Computed values

When a nearest-neighbor Mg_Ti–Al_Ti pair in anatase (titanium dioxide) is calculated with DFT-HSE06 (remark: the host may rearrange around Al_Ti–Mg_Ti(0)), the metastable transition level ε(-/0) measured from the VBM is 1.70 eV and the metastable transition level ε(-/0) measured down from the CBM is 1.95 eV.

When a nearest-neighbor F_O–F_O pair in disilicon dinitride oxide [No. 36] is calculated with DFT-HSE06, the metastable transition level ε(2-/-) measured from the VBM is 3.95 eV and the metastable transition level ε(2-/-) measured down from the CBM is 2.66 eV.

When Ti on Hf's site next to a vacancy of Hf in HfO2 [Pca21] is calculated with DFT-HSE06 (remark: Ti_Hf–v_Hf(+2) can rearrange into a lower defect; the host may rearrange around Ti_Hf–v_Hf(+2); Ti_Hf–v_Hf can rearrange into a lower defect), the metastable transition level ε(+/2+) measured from the VBM is 0.77 eV and the metastable transition level ε(+/2+) measured down from the CBM is 5.32 eV.

When a nearest-neighbor Vac_Ga–Ca_Ga pair in monoclinic gallium(III) oxide is calculated with DFT-HSE06 (remark: Ca_Ga–v_Ga can rearrange into a lower defect), the metastable transition level ε(+/2+) measured from the VBM is 0.59 eV, the metastable transition level ε(+/2+) measured down from the CBM is 3.60 eV, the metastable transition level ε(2-/-) measured from the VBM is 2.50 eV and the metastable transition level ε(2-/-) measured down from the CBM is 1.68 eV.

When Zr_Sc in bixbyite scandia is calculated with DFT-r2SCAN, the metastable transition level ε(0/+) measured from the VBM is 4.38 eV and the metastable transition level ε(-/0) measured from the VBM is 4.38 eV.

We ran DFT-HSE06 on Se on As's site next to a vacancy of As in zinc-blende GaAs [F-43m] (remark: the host may rearrange around Se_As–v_As(0); Se_As–v_As can rearrange into a lower defect) and found that its metastable transition level ε(0/+) measured from the VBM is 0.36 eV, its metastable transition level ε(0/+) measured down from the CBM is 0.99 eV, its metastable transition level ε(-/0) measured from the VBM is 1.31 eV and its metastable transition level ε(-/0) measured down from the CBM is 0.04 eV.

When B on Si's site next to interstitial F in 4H-SiC [P63mc] is calculated with DFT-HSE06 (remark: B_Si–F_i can rearrange into a lower defect), the metastable transition level ε(-/0) measured from the VBM is 2.76 eV, the metastable transition level ε(-/0) measured down from the CBM is 0.38 eV, the metastable transition level ε(2-/-) measured from the VBM is 1.65 eV and the metastable transition level ε(2-/-) measured down from the CBM is 1.49 eV.

When a nearest-neighbor Y_Al–O_N pair in wurtzite aluminum nitride is calculated with DFT-r2SCAN, the metastable transition level ε(0/+) measured from the VBM is 4.40 eV and the metastable transition level ε(-/0) measured from the VBM is 4.57 eV.

When a nearest-neighbor Ga_i–Ca_Ga pair in α-gallium nitride is calculated with DFT-HSE06, the metastable transition level ε(0/+) measured from the VBM is 2.61 eV and the metastable transition level ε(0/+) measured down from the CBM is 0.59 eV.

We ran DFT-r2SCAN on a nearest-neighbor Vac_In–W_In pair in c-indium(III) oxide and found that its metastable transition level ε(+/2+) measured from the VBM is 0.31 eV and its metastable transition level ε(0/+) measured from the VBM is 0.39 eV.

When H_i in zinc-blende gallium phosphide [No. 216] is calculated with DFT-r2SCAN, the metastable transition level ε(0/+) measured from the VBM is 1.31 eV and the metastable transition level ε(-/0) measured from the VBM is 0.74 eV.

We ran DFT-r2SCAN on Mg on Si's site next to Zr on Si's site in α-quartz SiO2 [P3221] (remark: Mg_Si–Zr_Si(0) has rearranged away from the named sites; the host may rearrange around Mg_Si–Zr_Si(0)) and found that its metastable transition level ε(-/0) measured from the VBM is 2.69 eV.